rev-vdW-DF2 predicts that NiCoBr4 (P2/m, #10) has a volume of the conventional unit cell of 139.1 Å³ and a number of formula units Z of 1.
DFT-PBEsol predicts that GaAl3Hf8N4 (R-3m, #166) has a volume of the conventional unit cell (hexagonal axes) of 736.5 Å³, a number of formula units Z of 3 and a volume per atom of 15.34 Å³.
DFT-HSE06 predicts that MoTi2TaP4 (Pmm2, #25) has a volume of the conventional unit cell (8 atoms) of 120.3 Å³.
r²SCAN+rVV10 gives tungsten triselenide (P63/mcm, #193) a volume of the conventional unit cell of 189.4 Å³ and a number of formula units Z of 2.
SevenNet-l3i5 (machine-learned potential) gives SnNi3La2 (P-6m2, #187) a volume of the conventional unit cell of 129.4 Å³ and a number of formula units Z of 1.
DFT-r2SCAN predicts that Pt3PdCo4 (I4/mmm, #139) has a volume of the conventional unit cell of 213.4 Å³ and a number of formula units Z of 2.
DFT-r2SCAN gives Ga4Al3N5AsP (Cm) a volume of the conventional unit cell of 376.3 Å³ and a number of atoms in the cell of 28.
DFT-r2SCAN predicts that SrLi2Se2 (P-3m1, #164) has a volume of the conventional unit cell of 116.1 Å³ and a number of formula units Z of 1.